Within r²SCAN, monoclinic NpGeSi in No. 9 is found to have a ρ_calc of 9.13 g/cc, an energy relative to competing phases of 67 meV/atom, a cohesive energy per atom of 4.77 eV/atom and a total density of states (TDOS) at EF of 0.54 per eV per atom.
Within PET-OMat-S (machine-learned potential), half-Heusler CdLiN in No. 216 is found to have a minimum optical phonon frequency ω_min at the Γ point (imaginary modes negative) of 270.8 cm⁻¹.
Within the RPA on formation and cohesion (on PBEsol's orbitals), cubic Bi3Sr in No. 221 is found to have a RPA atomization energy per atom of 2.75 eV/atom and a formation energy E_f at the RPA level of -0.49 eV/atom.
tetragonal AlGaMnTe4 in No. 82 was studied in r²SCAN, where its ρ_calc equals 4.94 g/cc, its energy relative to competing phases equals 13 meV/atom and its cohesive energy per atom equals 3.19 eV/atom.